At the r2SCAN meta-GGA level, monoclinic K3MoO3(PO4) (C2/m) shows a maximum polar LO phonon wavenumber of 1184 cm-1.
According to r2SCAN meta-GGA, tetragonal CuMg2GaS4 (I-42m) has a maximum polar LO phonon wavenumber of 424 cm-1.
According to r2SCAN meta-GGA, tetragonal ordered PtSe0.5S0.5 (P-4m2) has a maximum polar LO phonon wavenumber of 428 cm-1.
According to r2SCAN+U+rVV10 and HSE06, rhombohedral Rb4MnBr6 (R-3c) has a maximum polar LO phonon wavenumber of 175 cm-1.
At the r2SCAN meta-GGA level, monoclinic KBPO4F (Cc) shows a maximum polar LO phonon wavenumber of 1300 cm-1.
At the r2SCAN meta-GGA level, Na3Mg(CO3)(PO4) (P21/m) shows a maximum polar LO phonon wavenumber of 1595 cm-1.
At the r2SCAN meta-GGA level, orthorhombic Ba2La2O5 (Pnma) shows a maximum polar LO phonon wavenumber of 549 cm-1.
At the r2SCAN meta-GGA level, cubic CuCo4GaS8 (F-43m) shows a maximum polar LO phonon wavenumber of 400 cm-1.
According to r2SCAN+U and HSE06, orthorhombic La2CrSbO7 (Imma) has a maximum polar LO phonon wavenumber of 700 cm-1.
According to r2SCAN+U and HSE06, monoclinic Mn3SiS2F6 (C2) has a maximum polar LO phonon wavenumber of 798 cm-1.
At the r2SCAN meta-GGA level, trigonal potassium sulfite (P-3m1) shows a maximum polar LO phonon wavenumber of 1024 cm-1.
At the r2SCAN and r2SCAN+rVV10 level, Ba3Sn2P4 (P21/c) shows a maximum polar LO phonon wavenumber of 336 cm-1.
At the r2SCAN meta-GGA level, orthorhombic CaYCuSe2S (Cmcm) shows a maximum polar LO phonon wavenumber of 289 cm-1.
At the r2SCAN+U and HSE06 level, rhombohedral Mg2CrV3O8 (R-3) shows a maximum polar LO phonon wavenumber of 737 cm-1.
According to r2SCAN+U and HSE06, Mn2Sn3O8 (C2/m) has a maximum polar LO phonon wavenumber of 678 cm-1.
According to r2SCAN meta-GGA, tetragonal CuAl2AsSe2 (I-4m2) has a maximum polar LO phonon wavenumber of 408 cm-1.